r2SCAN+rVV10 gives SnO [Pca21] a longest Sn bond length in the first coordination shell of 2.118 Å. DFT (r2SCAN) gives Si$_{2}$CSn [Fmm2] (-3% (010) biaxial strain) a longest Sn bond length in the first coordination shell of 2.171 Å and a (010) out-of-plane strain of 1.836 %.